Simulation summary

When tetragonal Pt$_{5}$CdAs (P4/mmm) is calculated with r2SCAN, the states at the Fermi level per eV per atom of its element (Pt 5d) is 0.43, the states at the Fermi level per eV per atom of its element (Cd 4d) is 0.012, the states at the Fermi level per eV per atom of its element (As 4s) is 0.032 and the states at the Fermi level per eV per atom of its element (As 4p) is 0.21.
We ran HSE06 on Cu2Al2TeSe3 (C2) and found that its volume is 23.3 Å³ per atom.
When orthorhombic LaSb$_{3}$O$_{9}$ (Cmcm) (T = 600 K) is calculated with r2SCAN, the lattice thermal conductivity within one 100 nm grain (a) is 3.4 W/(m K), the lattice thermal conductivity within one 100 nm grain (b) is 2.8 W/(m K) and the lattice thermal conductivity within one 100 nm grain (c) is 2.5 W/(m K).
When amorphous As20Sb11Te69 is calculated with r²SCAN+rVV10 (remark: a learned potential made the glass; this method failed its lab check; its conductivities tend to be low), the Allen-Feldman thermal conductivity (100 K) is 0.133 W/(m K), the Allen-Feldman thermal conductivity (150 K) is 0.137 W/(m K), the Allen-Feldman thermal conductivity (200 K) is 0.139 W/(m K), the Allen-Feldman thermal conductivity (250 K) is 0.140 W/(m K), the Allen-Feldman thermal conductivity (400 K) is 0.141 W/(m K) and the Allen-Feldman thermal conductivity (500 K) is 0.141 W/(m K).
When NiCuZn4 (C2/m) is calculated with r2SCAN (remark: metallic, and in good metals electrons carry most of the heat), the bulk over shear modulus is 3.20, the longitudinal sound speed is 4.65 km/s, the transverse sound speed is 2.19 km/s, the mean sound speed is 2.46 km/s, the Debye temperature is 315 K and the minimum lattice thermal conductivity is 0.93 W/(m K).
We ran r2SCAN on BaLaZn2Si2 (P-3m1) and found that its absorption of a small sphere in water (400 to 700 nm) is 14 μm²/μm³ and its absorption of a small sphere in water (700 to 1350 nm) is 3.9 μm²/μm³.
When rhombohedral Ba$_{2}$EuWO$_{6}$ (R$\bar{3}$) is calculated with r2SCAN, the calculated band gap is 0.00 eV.
When monoclinic Ba$_{2}$Zn(BO$_{3}$)$_{2}$ (C2/m) is calculated with r2SCAN, the shear modulus is 32 GPa and the Young's modulus is 85 GPa.
When monoclinic CuCrW$_{2}$O$_{8}$ (C2/c) is calculated with r²SCAN+U, the quadrupole coupling size (Cr) is 2.98 MHz, the highest NQR line (Cr) is 1.52 MHz, the field gradient Vzz (W) is 19.8 ×10²¹ V/m² and the field gradient's asymmetry (W) is 0.26.
When orthorhombic InSn$_{2}$S$_{3}$ (Immm) is calculated with r2SCAN, the electrons per atom (filled shells, In 5s) is 1.4, the band centre from the Fermi level (filled shells, In 5s) is -4.32 eV, the electrons per atom (filled shells, In 5p) is 1.3, the electrons per atom (filled shells, Sn 5s) is 1.9, the band centre from the Fermi level (filled shells, Sn 5s) is -6.11 eV and the electrons per atom (filled shells, Sn 5p) is 1.6.
We ran r2SCAN on orthorhombic Sc$_{2}$Co$_{3}$Si$_{4}$ (Cmce) and found that its interband ε2 (0.5 eV) is 56, its interband ε2 (0.75 eV) is 41, its interband ε2 (1 eV) is 32, its interband ε2 (1.25 eV) is 28, its interband ε2 (1.5 eV) is 21 and its interband ε2 (2 eV) is 16.
We ran r2SCAN on the (110) facet of tetragonal HfZrAu$_{4}$ (P4/mmm) and found that its work function is 4.44 eV.